PBEsol+DMFT gives Ni2AgGa2 in P-3m1, No. 164 an electronic specific heat coefficient of 6.280 mJ/(mol K²).
PET-OMAD-S (machine-learned potential) gives HfAuGa in F-43m, No. 216 a min. optical phonon freq. at Γ (imag. as negative) of 159.3 1/cm, a mean linear expansion coefficient α at 300 K of 6.705 10⁻⁶/K, a Grüneisen parameter at 300 K of 1.342, a Cp at 300 K of 72.54 J/(mol K) and a standard entropy at 298.15 K of 113.19 J/(mol K).
r2SCAN, harmonic predicts that Sc2PdSi3 in P63/mmc, No. 194 has a r2SCAN first phonon gap ω_top/ω_bottom (no gap = 1) of 1.12, a zero-point energy (ZPE) calculated with r2SCAN of 44.2 meV per atom and a S_vib(298 K, r2SCAN) of 157.2 J/(mol K).
r2SCAN gives Y2AuGa3 in Cm an energy above the convex hull of 40 meV per atom, a cohesive energy per atom of 4.17 eV/atom, a total DOS at the Fermi energy of 0.45 per eV per atom, an unenhanced Sommerfeld coefficient γ of 6.36 mJ/(mol K²), a density of 7.94 g/cm^3 and a SOC-corrected formation energy of -0.821 eV/atom.
r2SCAN gives Ag4Au7Ga in P-1, No. 2 an energy above the convex hull of 73 meV per atom, a cohesive energy per atom of 3.21 eV/atom, a total DOS at the Fermi energy of 0.24 per eV per atom, an unenhanced Sommerfeld coefficient γ of 7.0 mJ/(mol K²), a density of 14.07 g/cm^3 and a SOC-corrected formation energy of -0.025 eV/atom.
r2SCAN gives La3MgAg4 in P4/mmm, No. 123 an energy above the convex hull of 69 meV per atom, a cohesive energy per atom of 3.33 eV/atom, a total DOS at the Fermi energy of 0.81 per eV per atom, an unenhanced Sommerfeld coefficient γ of 15.36 mJ/(mol K²) and a density of 7.15 g/cm^3.
r2SCAN gives Sr2CoGa3 in P63/mmc an energy above the convex hull of 176 meV per atom, a cohesive energy per atom of 3.10 eV/atom, a total DOS at the Fermi energy of 0.47 per eV per atom, an unenhanced Sommerfeld coefficient γ of 6.60 mJ/(mol K²) and a density of 5.64 g/cm^3.
r2SCAN gives TiNiRuPt in Pmmm, No. 47 an energy above the convex hull of 50 meV per atom, a cohesive energy per atom of 5.91 eV/atom, a total DOS at the Fermi energy of 0.86 per eV per atom, an unenhanced Sommerfeld coefficient γ of 8.12 mJ/(mol K²), a density of 12.38 g/cm^3 and a SOC-corrected formation energy of -0.586 eV/atom.
r2SCAN+U+rVV10 gives Al2TiBr8 in Pnnm, No. 58 a constant-volume heat capacity (Cv, 50 K) of 125 J/(mol K), a constant-volume heat capacity (Cv, 100 K) of 189 J/(mol K), a constant-volume heat capacity (Cv, 200 K) of 239 J/(mol K), a constant-volume heat capacity (Cv, 298 K) of 255 J/(mol K), a constant-volume heat capacity (Cv, 600 K) of 270 J/(mol K) and a constant-volume heat capacity (Cv, 1000 K) of 273 J/(mol K).
r2SCAN gives Co5NiAl6 in Cmmm, No. 65 an energy above the convex hull of 1 meV per atom, a cohesive energy per atom of 4.71 eV/atom, a total DOS at the Fermi energy of 0.23 per eV per atom, an unenhanced Sommerfeld coefficient γ of 6.6 mJ/(mol K²) and a density of 6.20 g/cm^3.
r2SCAN gives LaNi3CuAl in P-6m2, No. 187 an energy above the convex hull of 42 meV per atom, a cohesive energy per atom of 4.58 eV/atom, a total DOS at the Fermi energy of 0.45 per eV per atom, an unenhanced Sommerfeld coefficient γ of 6.36 mJ/(mol K²) and a density of 7.46 g/cm^3.
r2SCAN gives Rb2Al2Si3O10 in Fdd2, No. 43 a constant-volume heat capacity (Cv, 50 K) of 70 J/(mol K), a constant-volume heat capacity (Cv, 100 K) of 129 J/(mol K), a constant-volume heat capacity (Cv, 200 K) of 218 J/(mol K), a constant-volume heat capacity (Cv, 298 K) of 279 J/(mol K), a constant-volume heat capacity (Cv, 600 K) of 367 J/(mol K) and a constant-volume heat capacity (Cv, 1000 K) of 401 J/(mol K).
r2SCAN gives La2FeCo2 in Immm, No. 71 an energy above the convex hull of 202 meV per atom, a cohesive energy per atom of 4.32 eV/atom, a total DOS at the Fermi energy of 0.80 per eV per atom, an unenhanced Sommerfeld coefficient γ of 9.35 mJ/(mol K²) and a density of 7.43 g/cm^3.
r2SCAN gives NaSbO3 in Fd-3m a constant-volume heat capacity (Cv, 50 K) of 15.5 J/(mol K), a constant-volume heat capacity (Cv, 100 K) of 43.5 J/(mol K), a constant-volume heat capacity (Cv, 200 K) of 78.0 J/(mol K), a constant-volume heat capacity (Cv, 298 K) of 96.0 J/(mol K), a constant-volume heat capacity (Cv, 600 K) of 115.5 J/(mol K) and a constant-volume heat capacity (Cv, 1000 K) of 121.0 J/(mol K).
r2SCAN gives RhPdAgIn in F-43m an energy above the convex hull of 43 meV per atom, a cohesive energy per atom of 4.01 eV/atom, a total DOS at the Fermi energy of 0.19 per eV per atom, an unenhanced Sommerfeld coefficient γ of 1.76 mJ/(mol K²) and a density of 11.06 g/cm^3.
r2SCAN+rVV10 gives amorphous 48.6Ta2O5–38.3Nb2O5–13.1GeO2 (mol%) (remark: a learned potential made the glass) a S_vib(300 K) of 2.41 k_B per atom and an E_ZPE of 72.2 meV per atom.
r2SCAN predicts that Ce3Pu2TaN6 in C2/m, No. 12 has an energy above the convex hull of 27 meV per atom, a cohesive energy per atom of 6.19 eV/atom, a total DOS at the Fermi energy of 0.67 per eV per atom, an unenhanced Sommerfeld coefficient γ of 19.0 mJ/(mol K²), a density of 11.19 g/cm^3 and a SOC-corrected formation energy of -1.611 eV/atom.
r2SCAN gives Y3PtGa5 in P-62m, No. 189 an energy above the convex hull of 13 meV per atom, a cohesive energy per atom of 4.49 eV/atom, a total DOS at the Fermi energy of 0.23 per eV per atom, an unenhanced Sommerfeld coefficient γ of 4.95 mJ/(mol K²), a density of 7.58 g/cm^3 and a SOC-corrected formation energy of -0.901 eV/atom.
r2SCAN gives Sr2Rh5Zn12 in R-3m, No. 166 an energy above the convex hull of 66 meV per atom, a cohesive energy per atom of 2.89 eV/atom, a total DOS at the Fermi energy of 0.67 per eV per atom, an unenhanced Sommerfeld coefficient γ of 30.0 mJ/(mol K²) and a density of 7.80 g/cm^3.
r2SCAN gives Ag4Au4Sn in I4/mmm, No. 139 an energy above the convex hull of 38 meV per atom, a cohesive energy per atom of 3.21 eV/atom, a total DOS at the Fermi energy of 0.27 per eV per atom, an unenhanced Sommerfeld coefficient γ of 5.85 mJ/(mol K²), a density of 13.69 g/cm^3 and a SOC-corrected formation energy of -0.044 eV/atom.
PBEsol+DMFT predicts that Sr2HfMoO6 in Fm-3m, No. 225 has an electronic specific heat coefficient of 43.25 mJ/(mol K²).
r2SCAN gives Y6MgFe2 in Immm, No. 71 an energy above the convex hull of 58 meV per atom, a cohesive energy per atom of 3.95 eV/atom, a total DOS at the Fermi energy of 0.98 per eV per atom, an unenhanced Sommerfeld coefficient γ of 20.88 mJ/(mol K²) and a density of 4.60 g/cm^3.
r2SCAN predicts that Cr2NiB2 in Immm, No. 71 has a constant-volume heat capacity (Cv, 50 K) of 6.0 J/(mol K), a constant-volume heat capacity (Cv, 100 K) of 32.5 J/(mol K), a constant-volume heat capacity (Cv, 200 K) of 72.5 J/(mol K), a constant-volume heat capacity (Cv, 298 K) of 93.0 J/(mol K), a constant-volume heat capacity (Cv, 600 K) of 114.5 J/(mol K) and a constant-volume heat capacity (Cv, 1000 K) of 121.0 J/(mol K).
r2SCAN gives Zr2TiNiPd3As4 in Pm, No. 6 an energy above the convex hull of 28 meV per atom, a cohesive energy per atom of 4.89 eV/atom, a total DOS at the Fermi energy of 0.14 per eV per atom, an unenhanced Sommerfeld coefficient γ of 3.6 mJ/(mol K²) and a density of 7.93 g/cm^3.